{"compound": "C7H4CuN4O3", "space_group": "P-1, triclinic", "method": "r²SCAN+rVV10", "unit cell volume (Z = 2) [Å³]": 402.0}
{"compound": "AgGaO2", "space_group": "P3m1, trigonal", "method": "DFT-r2SCAN", "cell volume V [Å³]": 46.19, "number of formula units Z": 1}
{"compound": "Rb3NbO4", "space_group": "Pnma", "method": "DFT-r2SCAN", "volume of the conventional unit cell (Z = 4) [Å³]": 693.4}
{"compound": "CoMnS2", "space_group": "P63mc, hexagonal", "method": "DFT-r2SCAN", "unit cell volume (Z = 2) [Å³]": 156.8}
{"compound": "AuCsHgSe2", "space_group": "Cmme, orthorhombic", "method": "DFT-PBEsol", "unit cell volume [Å³]": 612.4, "number of formula units Z": 4}
{"compound": "CuNi3O6", "space_group": "P-1, triclinic", "method": "DFT-r2SCAN", "cell volume V [Å³]": 204.2, "number of formula units Z": 2}
{"compound": "RbIO3", "space_group": "R3m", "method": "DFT-r2SCAN", "unit-cell volume (hexagonal axes, Z = 3) [Å³]": 280.9}
{"compound": "NbMoCo", "space_group": "P3m1", "method": "MACE-MPA-0 (machine-learned potential)", "unit cell volume [Å³]": 45.84, "number of formula units Z": 1}